Calculated properties

D019 Fe₃Sn
functional: r2SCAN
mean interband ε″ (800–2500 nm): 30

HfPd6Zn5 in Cmmm
functional: r2SCAN
mean interband ε″ (800–2500 nm): 29

Ag₂AuAl in I4/mmm
functional: r2SCAN
mean interband ε″ (800–2500 nm): 33

Ca₂InSn₂ in P4/mbm
functional: r2SCAN
mean interband ε″ (800–2500 nm): 32

VRhGe in P4/nmm
functional: r2SCAN
mean interband ε″ (800–2500 nm): 31

Ca5Pd2Bi in I4/mcm
functional: r2SCAN
mean interband ε″ (800–2500 nm): 24

MgNiSi2 in Cmcm
functional: r2SCAN
mean interband ε″ (800–2500 nm): 25

LaSiAs₃ in Pbca
functional: r2SCAN
mean interband ε″ (800–2500 nm): 7.8

Y₈Pt₃PTe₄ in R3̄m
functional: r²SCAN+rVV10
mean interband ε″ (800–2500 nm): 18

Ag₈In in I4/mmm
functional: r2SCAN
mean interband ε″ (800–2500 nm): 27

Rh₂HfGa in I4/mmm
functional: r2SCAN
mean interband ε″ (800–2500 nm): 14

ScTaRu2 in P4/mmm
functional: r2SCAN
mean interband ε″ (800–2500 nm): 25

La₂NiP in Cmcm
functional: r²SCAN+rVV10
mean interband ε″ (800–2500 nm): 21

Pd₈SnBi₂ in Immm
functional: r2SCAN
mean interband ε″ (800–2500 nm): 40

Ti₂CuB₂ in Cmmm
functional: r2SCAN
mean interband ε″ (800–2500 nm): 24

Ba₂Zn₃InGe₄ in P4̄m2
functional: r2SCAN
mean interband ε″ (800–2500 nm): 14

MoCo₃Al₂ in P4/mmm
functional: r2SCAN
mean interband ε″ (800–2500 nm): 33

ZrNbTc₂ in P4/mmm
functional: r2SCAN
mean interband ε″ (800–2500 nm): 16

CuZnGa3 in P-1
functional: r2SCAN
mean interband ε″ (800–2500 nm): 15

YZr₃C₂S₂ in P3m1
functional: r2SCAN
mean interband ε″ (800–2500 nm): 19

SrNi2In3 in Cmcm
functional: r2SCAN
mean interband ε″ (800–2500 nm): 26

Ti₄Pd₄Au in I4/mmm
functional: r2SCAN
mean interband ε″ (800–2500 nm): 39

Zr₂Pt₉Sn in P4/mmm
functional: r2SCAN
mean interband ε″ (800–2500 nm): 26

Sc₃Au₅ in P4/mmm
functional: r2SCAN
mean interband ε″ (800–2500 nm): 19

Ni₅Pt₃ in P4/mmm
functional: r2SCAN
mean interband ε″ (800–2500 nm): 42

Y₃Pd₂Ga₉ in Immm
functional: r2SCAN
mean interband ε″ (800–2500 nm): 39

La₃Cu₂AgIn₃ in P6̄2m
functional: r2SCAN
mean interband ε″ (800–2500 nm): 37

Ta2C in Pbcn
functional: r2SCAN
mean interband ε″ (800–2500 nm): 37

Ti6Ir5Zn in C2/m
functional: r2SCAN
mean interband ε″ (800–2500 nm): 36

Pd₅Au₂Sn in I4/mmm
functional: r2SCAN
mean interband ε″ (800–2500 nm): 67

Hf4BiAsP2 in P-6m2
functional: r2SCAN
mean interband ε″ (800–2500 nm): 37

ZrVB₃ in Cmcm
functional: r2SCAN
mean interband ε″ (800–2500 nm): 38